PBEsol gives Pd₆ScSb [P4/mmm, no. 123] a unit cell volume (8 atoms) of 124.3 Å³ and a volume per atom of 15.54 Å³.

r2SCAN gives CuPSe [Pmn2₁, no. 31] a unit cell volume (6 atoms) of 106.1 Å³.